{"formula": "Pd₇ZnP₂", "sg": "I4/mmm", "xc": "r²SCAN", "B0 [GPa]": 172}
{"formula": "Cu₂HgGeSe₂Te₂", "sg": "Fmm2", "xc": "PET-MAD-S 1.6 (machine-learned potential)", "B0 [GPa]": 54}
{"formula": "Ba₂In₅Ga₃", "sg": "P-4m2", "xc": "r²SCAN", "B0 [GPa]": 44}
{"formula": "Cr2WO6", "sg": "P321", "xc": "r2SCAN+U", "B0 [GPa]": 209}